Computed values

* Ca8Zn2Ga in Cm: r2SCAN E_above_hull 86 meV per atom, E_coh per atom 2.16 eV per atom, total DOS at the Fermi energy 0.68 per eV per atom, band value of the electronic specific heat coefficient 17.7 mJ/(mol K²), calculated density 2.33 g/cc
* PtV3N in Pmmm: r2SCAN E_above_hull 83 meV per atom, E_coh per atom 5.74 eV per atom, total DOS at the Fermi energy 0.49 per eV per atom, band value of the electronic specific heat coefficient 5.80 mJ/(mol K²), calculated density 9.95 g/cc, E_form (SOC) -0.847 eV per atom
* PdSc in Pnma: r2SCAN E_above_hull 22 meV per atom, E_coh per atom 4.95 eV per atom, total DOS at the Fermi energy 0.57 per eV per atom, band value of the electronic specific heat coefficient 2.68 mJ/(mol K²), calculated density 6.80 g/cc; vs experiment: PdSc (CsCl type, Pm-3m): Sommerfeld coefficient = 3.68 mJ/(mol K²)
* MnCu2Tl2Te4 in C2/m: r2SCAN+rVV10 E_above_hull 10 meV per atom, E_coh per atom 3.22 eV per atom, total DOS at the Fermi energy 0.43 per eV per atom, band value of the electronic specific heat coefficient 9.09 mJ/(mol K²), calculated density 7.76 g/cc, E_form (SOC) -0.261 eV per atom
* Pd5Sc6Si in Cmmm: r2SCAN E_above_hull 38 meV per atom, E_coh per atom 4.98 eV per atom, total DOS at the Fermi energy 0.60 per eV per atom, band value of the electronic specific heat coefficient 17.0 mJ/(mol K²), calculated density 6.42 g/cc
* C8H3ClN3OS4 in Pna2_1: r2SCAN+rVV10 E_above_hull 352 meV per atom, E_coh per atom 4.90 eV per atom, total DOS at the Fermi energy 0.14 per eV per atom, band value of the electronic specific heat coefficient 6.8 mJ/(mol K²), calculated density 1.91 g/cc
* Ag6SF5 in C2/m: r2SCAN E_above_hull 17 meV per atom, E_coh per atom 3.05 eV per atom, total DOS at the Fermi energy 0.55 per eV per atom, band value of the electronic specific heat coefficient 15.5 mJ/(mol K²), calculated density 7.13 g/cc
* Ba2Fe2Ge2N in C2/m: r2SCAN E_above_hull 7 meV per atom, E_coh per atom 4.22 eV per atom, total DOS at the Fermi energy 0.40 per eV per atom, band value of the electronic specific heat coefficient 6.58 mJ/(mol K²), calculated density 5.78 g/cc
* Co5Hf4Sc in P4/mmm: r2SCAN E_above_hull 3 meV per atom, E_coh per atom 5.72 eV per atom, total DOS at the Fermi energy 0.36 per eV per atom, band value of the electronic specific heat coefficient 8.6 mJ/(mol K²), calculated density 11.02 g/cc, E_form (SOC) -0.413 eV per atom
* GaCoGe in P4/nmm: r2SCAN E_above_hull 0.0 meV per atom, E_coh per atom 3.95 eV per atom, total DOS at the Fermi energy 0.30 per eV per atom, band value of the electronic specific heat coefficient 2.10 mJ/(mol K²), calculated density 7.85 g/cc
* BaAg2In6 in P4/mmm: r2SCAN E_above_hull 116 meV per atom, E_coh per atom 2.66 eV per atom, total DOS at the Fermi energy 0.33 per eV per atom, band value of the electronic specific heat coefficient 7.02 mJ/(mol K²), calculated density 7.23 g/cc
* PtCu2O5 in C2/c: r2SCAN E_above_hull 65 meV per atom, E_coh per atom 4.02 eV per atom, total DOS at the Fermi energy 0.22 per eV per atom, band value of the electronic specific heat coefficient 4.24 mJ/(mol K²), calculated density 8.15 g/cc, E_form (SOC) -0.572 eV per atom
* NbCoIr2 in Cmcm: r2SCAN E_above_hull 7 meV per atom, E_coh per atom 6.84 eV per atom, total DOS at the Fermi energy 0.50 per eV per atom, band value of the electronic specific heat coefficient 4.72 mJ/(mol K²), calculated density 15.83 g/cc, E_form (SOC) -0.483 eV per atom
* HfYLa2P4 in P2/m: r2SCAN E_above_hull 30 meV per atom, E_coh per atom 5.69 eV per atom, total DOS at the Fermi energy 0.22 per eV per atom, band value of the electronic specific heat coefficient 4.16 mJ/(mol K²), calculated density 5.89 g/cc, E_form (SOC) -1.708 eV per atom
* Zn2AgSr8 in Cm: r2SCAN E_above_hull 78 meV per atom, E_coh per atom 1.88 eV per atom, total DOS at the Fermi energy 0.80 per eV per atom, band value of the electronic specific heat coefficient 20.9 mJ/(mol K²), calculated density 3.29 g/cc
* Ga4Sr3 in Cmcm: r2SCAN E_above_hull 122 meV per atom, E_coh per atom 2.81 eV per atom, total DOS at the Fermi energy 0.55 per eV per atom, band value of the electronic specific heat coefficient 9.10 mJ/(mol K²), calculated density 4.68 g/cc
* Zn3Cu2Hf in P6/mmm: r2SCAN E_above_hull 23 meV per atom, E_coh per atom 3.28 eV per atom, total DOS at the Fermi energy 0.30 per eV per atom, band value of the electronic specific heat coefficient 4.20 mJ/(mol K²), calculated density 9.71 g/cc, E_form (SOC) -0.184 eV per atom
* RhLi4H6 in R-3c: r2SCAN E_above_hull 36 meV per atom, E_coh per atom 2.78 eV per atom, total DOS at the Fermi energy 0.19 per eV per atom, band value of the electronic specific heat coefficient 5.0 mJ/(mol K²), calculated density 2.40 g/cc
* PtNi12Fe3 in P4/mmm: r2SCAN E_above_hull 17 meV per atom, E_coh per atom 4.83 eV per atom, total DOS at the Fermi energy 0.74 per eV per atom, band value of the electronic specific heat coefficient 28.0 mJ/(mol K²), calculated density 9.96 g/cc, E_form (SOC) -0.110 eV per atom
* InZn2Pt2PdZr3 in Amm2: r2SCAN E_above_hull 0.0 meV per atom, E_coh per atom 5.05 eV per atom, total DOS at the Fermi energy 0.53 per eV per atom, band value of the electronic specific heat coefficient 11.34 mJ/(mol K²), calculated density 10.37 g/cc, E_form (SOC) -0.837 eV per atom
* PdZr6C4 in Cmcm: r2SCAN E_above_hull 3 meV per atom, E_coh per atom 7.15 eV per atom, total DOS at the Fermi energy 0.32 per eV per atom, band value of the electronic specific heat coefficient 8.4 mJ/(mol K²), calculated density 6.97 g/cc
* InIrSr3 in Pmmn: r2SCAN E_above_hull 117 meV per atom, E_coh per atom 3.27 eV per atom, total DOS at the Fermi energy 0.76 per eV per atom, band value of the electronic specific heat coefficient 9.00 mJ/(mol K²), calculated density 5.30 g/cc, E_form (SOC) -0.266 eV per atom
* La3Au4Ge2 in C2/m: r2SCAN E_above_hull 7 meV per atom, E_coh per atom 4.63 eV per atom, total DOS at the Fermi energy 0.24 per eV per atom, band value of the electronic specific heat coefficient 5.04 mJ/(mol K²), calculated density 10.34 g/cc, E_form (SOC) -0.958 eV per atom
* La3ScMg in C2/m: r2SCAN E_above_hull 100 meV per atom, E_coh per atom 3.47 eV per atom, total DOS at the Fermi energy 1.00 per eV per atom, band value of the electronic specific heat coefficient 11.75 mJ/(mol K²), calculated density 5.08 g/cc